Simulation summary

- Cu3PuSe3 (R-3): DFT-r2SCAN cohesive energy Ec 4.00 eV atom⁻¹, crystallographic density Dx 7.81 g/cm^3, formation energy with SOC -0.773 eV atom⁻¹
- CaCuPuSe3 (Cmcm): DFT-r2SCAN cohesive energy Ec 4.42 eV atom⁻¹, crystallographic density Dx 6.69 g/cm^3, formation energy with SOC -1.594 eV atom⁻¹
- monoclinic Np2CrCs2S6 (C2/m): r2SCAN+rVV10 cohesive energy Ec 4.69 eV atom⁻¹, crystallographic density Dx 5.08 g/cm^3
- monoclinic NpPaK2N4 (P2/m): DFT-r2SCAN cohesive energy Ec 5.19 eV atom⁻¹, crystallographic density Dx 7.10 g/cm^3, formation energy with SOC -1.264 eV atom⁻¹
- monoclinic Np5CeS6 (C2/m): DFT-r2SCAN cohesive energy Ec 5.73 eV atom⁻¹, crystallographic density Dx 9.21 g/cm^3, formation energy with SOC -2.029 eV atom⁻¹
- Ba4Sr2Ca5 (C2/m): DFT-r2SCAN cohesive energy Ec 1.94 eV atom⁻¹, crystallographic density Dx 2.58 g/cm^3
- monoclinic GaSr2 (C2/m): DFT-r2SCAN cohesive energy Ec 2.43 eV atom⁻¹, crystallographic density Dx 3.43 g/cm^3
- SrAgPuS3 (Cmcm): DFT-r2SCAN cohesive energy Ec 4.53 eV atom⁻¹, crystallographic density Dx 6.20 g/cm^3, formation energy with SOC -1.721 eV atom⁻¹
- monoclinic SnUNa2Se4 (P2/m): r2SCAN+rVV10 cohesive energy Ec 4.06 eV atom⁻¹, crystallographic density Dx 5.68 g/cm^3, formation energy with SOC -1.241 eV atom⁻¹